First-principles data

At the r2SCAN level, Ca3Ni2P3 [Cmcm] shows a bare intraband plasma frequency ħω_p of 3.62 eV, a smallest principal value of unscreened ħω_p of 2.20 eV, a lowest plasmon excitation energy of 15.87 eV, a solar absorptance of an opaque sample of 58 %, a light transmittance τ$_{v}$ of a 10 nm layer of 54 % and a width of the energy range where the principal components of Re ε differ in sign of 0.00 eV.
At the HSE06 level, hydrogen in an interstitial position in chalcopyrite MgSiAs$_{2}$ shows a charge-state transition level (+/-) referenced to the VBM of 1.15 eV and a charge-state transition level (+/-) under the CBM of 0.66 eV.
At the r2SCAN+rVV10 level, monoclinic ordered AgBr$_{1.5}$Cl$_{0.5}$ [Pm, monoclinic] shows a minimum Ag–Cl interatomic distance of 2.49 Å and a minimum Ag–Br interatomic distance of 2.59 Å.
According to r2SCAN, RbCuGaF6 [P312] has an atomic volume of 16 A^3/atom.
According to r2SCAN, Sc4P3 [I-43d] has a shear modulus G of 53.3 GPa, a modulus of elasticity in tension of 137 GPa, a Poisson's ratio of 0.28, a mass per unit volume of 3.63 g cm⁻³, a hydrostatic bulk modulus of 105 GPa and an elastic anisotropy index Aᵁ of 0.19.
At the r2SCAN level, orthorhombic Cu4 In9 Sc11 [Cmmm, orthorhombic] shows a Sc 3d electron count per atom (filled states) of 1.9, a barycentre of the filled part of the Sc 3d band referenced to the Fermi energy of -1.74 eV, a Cu 3d electron count per atom (filled states) of 9.6, a barycentre of the filled part of the Cu 3d band referenced to the Fermi energy of -3.66 eV, an In 5s electron count per atom (filled states) of 1.2 and a barycentre of the filled part of the In 5s band referenced to the Fermi energy of -6.08 eV.
At the LDA level, rhombohedral Co2 Ge1 La2 [R-3m, rhombohedral] shows an electronic DOS in a window of about ±0.2 eV centered on the Fermi energy of 1.131 states/eV per atom.
At the r2SCAN level, monoclinic Cu3 Rb1 S2 [C2/m, monoclinic] shows an effective mass of electrons of 0.31 m_0.